First-principles data

Compound & Symmetry & System & Theory & Remark & Result \\
\hline
DyAgPb & P63mc & neutral Ag vacancy, Ag-rich & r2SCAN & - & unrelaxed formation energy 0.78 eV; change of net moment without 4f moments 0.0 μB \\
orthorhombic Cu2O3 (dicopper trioxide) & Fdd2, #43 & O self-interstitial, in equilibrium with the host's decomposition products & r2SCAN with HSE06 band edges & - & formation energy with Fermi level in mid gap 1.71 eV \\
monoclinic C5H6LiN3O3 & P21/c, #14 & - & r2SCAN+rVV10 & - & mean on site force constant (Li) 68 N/m; mean on site force constant (C) 811 N/m; mean on site force constant (O) 461 N/m; mean on site force constant (N) 692 N/m; mean on site force constant (H) 250 N/m \\
monoclinic YScO2(O2) & Cm, #8 & - & r2SCAN & signs depend on the cell's orientation & Pockels coefficient (r21) -2.57 pm/V; Pockels coefficient (r62) -2.13 pm/V; Pockels coefficient (r11) 1.93 pm/V; Pockels coefficient (r42) -1.55 pm/V; Pockels coefficient (r53) -1.13 pm/V; Pockels coefficient (r33) 0.91 pm/V \\
SrSb2O6(10-12)/MgTiO3(01-12) & - & - & r2SCAN+rVV10 & - & work of separation 1.45 J/m²; shortest distance across 1.92 Å; interface dipole 0.0144 eV \\
tetragonal Nb2Cu2GeSi & P4mm, #99 & - & r2SCAN & - & field gradient Vzz (Cu) 0.76 ×10²¹ V/m²; field gradient's asymmetry (Cu) 0.28; quadrupole coupling size (Cu) 4.02 MHz; highest NQR line (Cu) 2.04 MHz; field gradient Vzz (Ge) 1.57 ×10²¹ V/m²; field gradient's asymmetry (Ge) 0.00 \\
rhombohedral V2MoN3 & R32, #155 & - & PET-MAD-S 1.6 (machine-learned potential) & - & bulk modulus 292 GPa \\
TiFeRuGe & F-43m & - & HSE06 & - & electronic permittivity 19.9; refractive index 4.46; birefringence 0.000; reflectance below the gap 0.401; electronic polarisability 10.6 Å³ per formula unit \\
monoclinic FrAg(NO3)2 & C2/m, #12 & - & r2SCAN & - & energy above hull 0.0 meV/atom; density 4.66 g/cm³; formation energy with spin-orbit coupling -0.675 eV/atom \\
tetragonal Li3Pt2In3 & P-4m2, #115 & - & r2SCAN, from the Fermi surface & - & mean plasma frequency 6.48 eV \\
RbKTcBr6 & P-31c & - & r2SCAN+rVV10 & - & energy above hull 99 meV/atom; cohesive energy 3.12 eV/atom; density 3.58 g/cm³ \\
cubic MnNi7 & Fm-3m, #225 & - & r2SCAN, with independent particles & - & film's extinction coefficient k at 193 nm 1.89; film's refractive index n at 193 nm 0.95; thickness for an optical density of 3 at 193 nm 60 nm \\
Ti2Ga3 on InAlP2(001) & - & - & r2SCAN & - & interface energy 0.32 J/m² \\
Pd2B in contact with H-terminated diamond(001) & - & - & r2SCAN with HSE06 band edges & this method failed its lab check & electron barrier 4.66 eV; hole barrier 0.64 eV \\
monoclinic La6SbAs3Te2 & C2/m, #12 & - & r2SCAN+rVV10 & - & calculated band gap 0.00 eV \\
hexagonal CsKS2 & P-62m, #189 & - & HSE06 & - & calculated band gap 2.64 eV \\